| Crystal | Space group | Functional | Result |
|---|---|---|---|
| AuSc2YN | P4/mmm | r2SCAN meta-GGA | field gradient Vzz (N) 0.35 ×10²¹ V/m²; field gradient's asymmetry (N) 0.00; quadrupole coupling size (N) 0.172 MHz; highest NQR line (N) 0.129 MHz |
| Al5PtPdSr | Imm2 | r2SCAN meta-GGA | field gradient Vzz (Sr) 7.30 ×10²¹ V/m²; field gradient's asymmetry (Sr) 0.21; quadrupole coupling size (Sr) 53.8 MHz; highest NQR line (Sr) 8.94 MHz; field gradient Vzz (Pd) -0.58 ×10²¹ V/m² |
| Ti3Rh2Ga3 | P-62m | r2SCAN meta-GGA | field gradient Vzz (Ga) -6.74 ×10²¹ V/m²; field gradient's asymmetry (Ga) 0.29; quadrupole coupling size (Ga) 27.9 MHz; highest NQR line (Ga) 14.1 MHz |
| Al2Cu2RhNiHf2 | P-4m2 | r2SCAN meta-GGA | field gradient Vzz (Al) -0.16 ×10²¹ V/m²; field gradient's asymmetry (Al) 0.33; quadrupole coupling size (Al) 0.567 MHz; highest NQR line (Al) 0.167 MHz |
| marcasite-type OsSb2 | - | r2SCAN meta-GGA | field gradient Vzz (Sb) -25.0 ×10²¹ V/m²; field gradient's asymmetry (Sb) 0.63; quadrupole coupling size (Sb) 328 MHz; highest NQR line (Sb) 92.3 MHz |
| Sc4ZnN3 | P6_3/mmc | r2SCAN meta-GGA | field gradient Vzz (Zn) -10.9 ×10²¹ V/m²; field gradient's asymmetry (Zn) 0.00; quadrupole coupling size (Zn) 32.2 MHz; highest NQR line (Zn) 9.65 MHz |
| P4N4Br8 | P4_2/n | r2SCAN+rVV10 | field gradient Vzz (P) 5.04 ×10²¹ V/m²; field gradient's asymmetry (P) 0.96; field gradient Vzz (N) 6.19 ×10²¹ V/m²; field gradient's asymmetry (N) 0.35; quadrupole coupling size (N) 3.06 MHz; highest NQR line (N) 2.57 MHz |
| Ba2CuIrO6 | I4/mmm | r2SCAN+U | field gradient Vzz (Ba) 0.28 ×10²¹ V/m²; quadrupole coupling size (Ba) 1.62 MHz; highest NQR line (Ba) 0.810 MHz; field gradient Vzz (Cu) -21.2 ×10²¹ V/m²; field gradient's asymmetry (Cu) 0.01 |
| Bi5Ba8Te | I-4 | r2SCAN+rVV10 | field gradient Vzz (Te) 5.00 ×10²¹ V/m²; field gradient's asymmetry (Te) 0.00 |
| Y2MnO8As | I-4m2 | r2SCAN+U | field gradient Vzz (Mn) -4.33 ×10²¹ V/m²; field gradient's asymmetry (Mn) 0.00; quadrupole coupling size (Mn) 34.5 MHz; highest NQR line (Mn) 10.4 MHz; field gradient Vzz (As) -3.56 ×10²¹ V/m²; field gradient's asymmetry (As) 0.00 |
| Ga3Zr2Hf3 | P6_3/mcm | r2SCAN meta-GGA | field gradient Vzz (Hf) -16.7 ×10²¹ V/m²; field gradient's asymmetry (Hf) 0.03; quadrupole coupling size (Hf) 1357 MHz; highest NQR line (Hf) 291 MHz; field gradient Vzz (Zr) 1.08 ×10²¹ V/m²; field gradient's asymmetry (Zr) 0.00 |
| SnCuF5 | C2/c | r2SCAN meta-GGA | field gradient Vzz (Cu) -1.84 ×10²¹ V/m²; field gradient's asymmetry (Cu) 0.66; quadrupole coupling size (Cu) 9.79 MHz; highest NQR line (Cu) 5.24 MHz; field gradient Vzz (Sn) 15.1 ×10²¹ V/m²; field gradient's asymmetry (Sn) 0.52 |
| antiperovskite Mn3SnN | Pm-3m | r2SCAN meta-GGA | field gradient Vzz (N) 0.84 ×10²¹ V/m²; field gradient's asymmetry (N) 0.00; quadrupole coupling size (N) 0.417 MHz; highest NQR line (N) 0.312 MHz |
| Ag2Ta2P6O21 | P6_3/m | r2SCAN meta-GGA | field gradient Vzz (Ta) 1.99 ×10²¹ V/m²; field gradient's asymmetry (Ta) 0.00; quadrupole coupling size (Ta) 152 MHz; highest NQR line (Ta) 32.6 MHz; field gradient Vzz (P) -5.44 ×10²¹ V/m²; field gradient's asymmetry (P) 0.59 |
| FrAmCl3 | I4/mcm | r2SCAN+rVV10 | field gradient Vzz (Fr) -8.55 ×10²¹ V/m²; field gradient's asymmetry (Fr) 0.00 |
| HgAgCs2F6 | I4/mmm | r2SCAN meta-GGA | field gradient Vzz (Cs) -0.43 ×10²¹ V/m²; field gradient's asymmetry (Cs) 0.00; quadrupole coupling size (Cs) 0.036 MHz; highest NQR line (Cs) 0.008 MHz; field gradient Vzz (Ag) -10.2 ×10²¹ V/m²; field gradient's asymmetry (Ag) 0.00 |
| V2MnAg2Se6 | C2/m | r2SCAN meta-GGA | field gradient Vzz (Ag) -17.6 ×10²¹ V/m²; field gradient's asymmetry (Ag) 0.06; field gradient Vzz (Mn) 3.20 ×10²¹ V/m²; field gradient's asymmetry (Mn) 0.67; quadrupole coupling size (Mn) 25.6 MHz; highest NQR line (Mn) 7.14 MHz |
| AlAu8Ti2 | Immm | r2SCAN meta-GGA | field gradient Vzz (Ti) -2.43 ×10²¹ V/m²; field gradient's asymmetry (Ti) 0.50; quadrupole coupling size (Ti) 14.5 MHz; highest NQR line (Ti) 3.03 MHz; field gradient Vzz (Al) 3.35 ×10²¹ V/m²; field gradient's asymmetry (Al) 0.24 |
| Rh2ZnCuLa4O12 | P-1 | r2SCAN+U | field gradient Vzz (Cu) -18.9 ×10²¹ V/m²; field gradient's asymmetry (Cu) 0.55; quadrupole coupling size (Cu) 101 MHz; highest NQR line (Cu) 52.8 MHz; field gradient Vzz (Zn) -2.69 ×10²¹ V/m²; field gradient's asymmetry (Zn) 0.94 |
| Rb2MnBrCl5 | I4mm | r2SCAN+U+rVV10 | field gradient Vzz (Rb) -0.45 ×10²¹ V/m²; field gradient's asymmetry (Rb) 0.39; quadrupole coupling size (Rb) 1.45 MHz; highest NQR line (Rb) 0.742 MHz; field gradient Vzz (Mn) 0.28 ×10²¹ V/m²; field gradient's asymmetry (Mn) 0.00 |
| C2H12Br4HgN2O | P2_1/m | r2SCAN+rVV10 | field gradient Vzz (N) 1.76 ×10²¹ V/m²; field gradient's asymmetry (N) 0.32; quadrupole coupling size (N) 0.869 MHz; highest NQR line (N) 0.722 MHz; field gradient Vzz (C) 4.17 ×10²¹ V/m²; field gradient's asymmetry (C) 0.38 |
| In2La6O | Fm-3m | r2SCAN meta-GGA | field gradient Vzz (La) -5.42 ×10²¹ V/m²; quadrupole coupling size (La) 27.0 MHz; highest NQR line (La) 5.79 MHz |
| Zn5PdIr2Mg2 | P4/mbm | r2SCAN meta-GGA | field gradient Vzz (Mg) -4.13 ×10²¹ V/m²; field gradient's asymmetry (Mg) 0.77; quadrupole coupling size (Mg) 19.9 MHz; highest NQR line (Mg) 5.46 MHz; field gradient Vzz (Pd) 1.55 ×10²¹ V/m²; field gradient's asymmetry (Pd) 0.00 |
| SnLi2N2 | P-3m1 | r2SCAN meta-GGA | field gradient Vzz (N) -1.54 ×10²¹ V/m²; field gradient's asymmetry (N) 0.00; quadrupole coupling size (N) 0.763 MHz; highest NQR line (N) 0.573 MHz |